Compound, Space group, Functional, Result
Mg2ZnO3, Immm, WC, cell volume (Z = 2) 114.0 Å³
tetragonal YNi₂IrB, P4/mmm, r²SCAN, conventional cell volume (Z = 1) 67.85 Å³
tetragonal RbMoRuAs₂, I4̄m2, GGA-PBE, unit-cell volume (Z = 2) 234.8 Å³
Zr5Pb3, P63/mcm, r2SCAN+D4, volume of the conventional unit cell (16 atoms) 375.7 Å³; volume per atom 23.48 Å³
beta-alumina (NaAl₁₁O₁₇), -, DFT-LDA, cell volume 599.7 Å³; number of formula units Z 2
monoclinic Na₃Ag₂AuC₆, C2/m, PET-OMat-S (machine-learned potential), unit cell volume (24 atoms) 457.0 Å³
tetragonal LaFe₉Si₄, I4/mcm, r²SCAN, conventional cell volume (56 atoms) 757.1 Å³
tetragonal Ag₂HgGeS₄, I4̄2m, HSE, unit cell volume (Z = 2) 373.6 Å³